Formula & Space group & System & Functional & Remark & Result \\
\hline
V3Rh3Pt2 & Pmmm & - & r2SCAN meta-GGA & - & resistivity–mean free path product along the worst axis 19.1 ×10⁻¹⁶ Ω m² \\
La3NS3 & Pnma, orthorhombic & - & r2SCAN meta-GGA & - & electron occupation of the 5d subshell per lanthanum atom 1.7; occupied La 5d band center relative to the valence band maximum -2.69 eV; electron occupation of the 4f subshell per lanthanum atom 0.2; occupied La 4f band center relative to the valence band maximum -1.07 eV; electron occupation of the 2p subshell per nitrogen atom 3.9; occupied N 2p band center relative to the valence band maximum -0.81 eV \\
HgCd2S2Te & I-4m2, tetragonal & - & HSE06 hybrid DFT & - & minimum optical phonon frequency ω_min at the Γ point (imaginary modes negative) 37.31 cm^-1 \\
MnCaSr3O6 & R-3c, rhombohedral & - & r²SCAN+U & - & shear modulus μ 69.9 GPa; modulus of elasticity in tension 174 GPa; Poisson's coefficient ν 0.24; volumetric mass density 4.95 g/cc; bulk modulus under hydrostatic loading 113 GPa; A^U 0.15 \\
NiRb2Cl5 & I4mm, tetragonal & - & r²SCAN+U+rVV10 & - & net magnetization 0.12 μB per atom \\
Sc7CoCl12 & R-3, rhombohedral & - & HSE06+SOC & The electrons are so heavy that they may hop rather than move in bands, which the calculation assumes & intrinsic S at 600 K 458 μV/K; intrinsic S at 900 K 327 μV/K \\
GaPSe2S2 & P1, triclinic & - & r²SCAN+SOC & - & spin-orbit-induced spin splitting in the valence band 5 meV; valence-band spin-splitting coefficient α 0.13 eV Å; spin splitting ΔCB 0.00 meV; k-linear conduction-band spin-splitting coefficient 0.05 eV Å \\
Al5Cu2Hf & I4/mmm, tetragonal & - & r2SCAN meta-GGA & - & partial DOS of Hf 5d states at EF per eV and Hf atom 0.48; partial DOS of Cu 3d states at EF per eV and Cu atom 0.052; partial DOS of Al 3p states at EF per eV and Al atom 0.17 \\
TiO2 (101) (P42/mnm)/BaPdS2 (010) interface & - & - & r²SCAN+rVV10 & - & interfacial work of separation 0.56 J/m²; minimum distance across the interface d_min 2.63 Å; interface dipole potential step ΔV 1.30 eV \\
PdNi7Ge4 & Pm & Cu substituting for Ni (site 2 of 7), 1 in 14 & SOGGA & - & ΔE_sub 0.66 eV \\
NbLi7O6 & R3, rhombohedral & substitutional Mg impurity at the Li site (MgLi), 3a site (0, 0, 0), most favorable growth conditions for the defect & r²SCAN with HSE06 band edges & further charges may be stable; The perfect crystal gains by a distortion that a defect or a carrier set off in another calculation, so it is probably unstable at 0 K, and these numbers are for the undistorted form & energy of defect formation with the Fermi level at the gap centre -0.76 eV \\
La2HfO5 & Pnma & electrons & HSE06+SOC & - & thermoelectric power at 900 K and a carrier density of 1e+18 cm⁻³ -582 μV/K; thermoelectric power at 900 K and a carrier density of 1e+19 cm⁻³ -386 μV/K; thermoelectric power at 900 K and a carrier density of 1e+20 cm⁻³ -206 μV/K; thermoelectric power at 900 K and a carrier density of 1e+21 cm⁻³ -96 μV/K \\
K3Bi2PuTe6 & C2/m & - & r²SCAN+rVV10 & - & shortest Bi–Te bond length 3.15 Å; shortest Pu–Te bond length 3.16 Å; shortest K–Te bond length 3.49 Å \\
Au3RbCs2Sb2 & R-3m, rhombohedral & - & r²SCAN+rVV10 & - & average volume per atom 35.3 Å³/atom \\
C20H16N2O & P-1, triclinic & - & r²SCAN+rVV10 & - & ⟨q_Bader⟩(C) 0.15 e; ⟨q_Bader⟩(H) 0.05 e; ⟨q_Bader⟩(O) -1.19 e; ⟨q_Bader⟩(N) -1.32 e \\
Ruddlesden-Popper ZrBa2O4 & I4/mmm, tetragonal & O vacancy (VO), Wyck. 4e, frac. coords [0, 0, 0.16] & r²SCAN with HSE06 band edges & further charges may be stable & FWHM at 300 K of the luminescence from hole capture by a centre of charge +1 0.53 eV \\